When Cu4ThLi (space group F-43m) is calculated with r2SCAN, the average vacancy-set energy is 1.22 eV. When ScCoSi (space group P-62m) is calculated with PBEsol, the average vacancy-set energy is 2.22 eV.